Calculated properties

[DFT (r2SCAN)] Nb4ReZnSi9 [C2]: magnetic moment = 0.00 μB/formula unit
[DFT (r2SCAN)] Sr2AlO3Br [P4/nmm]: total magnetic moment per formula unit = 0.00 μB
[r²SCAN+U] GaMoO4 [I41md]: net magnetic moment = 0.00 μB per formula unit
[HSEsol] BiRhTe [P213]: net magnetic moment = 0.00 μB/formula unit